Computed values

compound; symmetry; theory; result
Ca₂MgPt₃Zn₄; P4̄m2; DFT (r2SCAN); "shear modulus G 26.6 GPa; elastic modulus (E) 72.4 GPa; Poisson's ratio σ 0.36; crystallographic density Dx 8.41 g/cc; bulk modulus under hydrostatic loading 86.8 GPa; universal anisotropy 0.48"
Cs₂PdF₆; Fm3̄m; DFT (r2SCAN); "shear modulus G 7.3 GPa; elastic modulus (E) 19.2 GPa; Poisson's ratio σ 0.32; crystallographic density Dx 4.41 g/cc; bulk modulus under hydrostatic loading 17.5 GPa; universal anisotropy 0.01"
Ta₄CS₅; C2/m; DFT (r2SCAN); "shear modulus G 66.2 GPa; elastic modulus (E) 161 GPa; Poisson's ratio σ 0.22; crystallographic density Dx 8.63 g/cc; bulk modulus under hydrostatic loading 91.9 GPa; universal anisotropy 0.45"
MnNiPd₂; P4/mmm; DFT (r2SCAN); "shear modulus G 73.2 GPa; elastic modulus (E) 191 GPa; Poisson's ratio σ 0.31; crystallographic density Dx 9.88 g/cc; bulk modulus under hydrostatic loading 167 GPa; universal anisotropy 1.0"
Ti₅FeCo₄; P4/mmm; DFT (r2SCAN); "shear modulus G 89.1 GPa; elastic modulus (E) 224 GPa; Poisson's ratio σ 0.26; crystallographic density Dx 6.62 g/cc; bulk modulus under hydrostatic loading 152 GPa; universal anisotropy 0.00"
BaCoRuGe₂; I4̄m2; DFT (r2SCAN); "shear modulus G 43.0 GPa; elastic modulus (E) 106 GPa; Poisson's ratio σ 0.23; crystallographic density Dx 7.19 g/cc; bulk modulus under hydrostatic loading 58.9 GPa; universal anisotropy 1.1"
Mg₂Ni₃As; R3̄m; DFT (r2SCAN); "shear modulus G 70.5 GPa; elastic modulus (E) 179 GPa; Poisson's ratio σ 0.27; crystallographic density Dx 6.18 g/cc; bulk modulus under hydrostatic loading 131 GPa; universal anisotropy 0.20"
Cs₂La₂CeSe₆; C2/m; r2SCAN+rVV10; "shear modulus G 15.1 GPa; elastic modulus (E) 38.5 GPa; Poisson's ratio σ 0.27; crystallographic density Dx 4.64 g/cc; bulk modulus under hydrostatic loading 27.8 GPa; universal anisotropy 0.86"
GeSiSe₃; C2/m; r2SCAN+rVV10; "shear modulus G 16.3 GPa; elastic modulus (E) 40.3 GPa; Poisson's ratio σ 0.24; crystallographic density Dx 4.45 g/cc; bulk modulus under hydrostatic loading 20.5 GPa; universal anisotropy 4.1"
NiPd2; Immm; DFT (PBEsol); "shear modulus G 69 GPa; elastic modulus (E) 187 GPa"
Ca₂FeTeO₆; P1̄; r2SCAN+U; "shear modulus G 51.6 GPa; elastic modulus (E) 138 GPa; Poisson's ratio σ 0.33; crystallographic density Dx 4.93 g/cc; bulk modulus under hydrostatic loading 133 GPa; universal anisotropy 0.90"
Ca2TaWO6; P21/c; r2SCAN+U; "shear modulus G 84.0 GPa; elastic modulus (E) 218 GPa; Poisson's ratio σ 0.30; crystallographic density Dx 7.32 g/cc; bulk modulus under hydrostatic loading 177 GPa; universal anisotropy 0.64"
Zr₃Pd₄Si₄; Immm; DFT (r2SCAN); "shear modulus G 92.8 GPa; elastic modulus (E) 236 GPa; Poisson's ratio σ 0.27; crystallographic density Dx 7.59 g/cc; bulk modulus under hydrostatic loading 174 GPa; universal anisotropy 0.09"
ErNi₂P₂; I4/mmm; DFT (r2SCAN); "shear modulus G 92.1 GPa; elastic modulus (E) 233 GPa; Poisson's ratio σ 0.26; crystallographic density Dx 8.43 g/cc; bulk modulus under hydrostatic loading 163 GPa; universal anisotropy 0.32"
Ca3Pt6SiB2; R-3m; DFT (r2SCAN); "shear modulus G 69.4 GPa; elastic modulus (E) 180 GPa; Poisson's ratio σ 0.30; crystallographic density Dx 11.6 g/cc; bulk modulus under hydrostatic loading 149 GPa; universal anisotropy 0.34"
Rb₂Te₂; P6̄2m; r2SCAN+D3; "shear modulus G 7 GPa; elastic modulus (E) 17 GPa"